First-principles data

With r²SCAN, we obtain for hexagonal HfMnGa [P6₃/mmc, hexagonal] an interband imaginary permittivity ε″ at 3 eV of 14 and an interband imaginary permittivity ε″ at 5 eV of 8.9. With r²SCAN, we obtain for Sc4SbN3 [P63/mmc] (at 300 K) a median heat-carrier speed in the least thermally conductive direction of 4.2 km/s and a median lifetime of heat-carrying phonons along the direction of lowest thermal conductivity of 40 ps. Calculations on tetragonal W₄Ni [I4/m, tetragonal] with PBEsol yield a density of states N(E) averaged over approximately EF ± 0.2 eV of 0.943 states/eV per atom. With SCAN, we obtain for monoclinic ZrTaNbSi₆ [P2, monoclinic] a calculated band gap of 0.00 eV.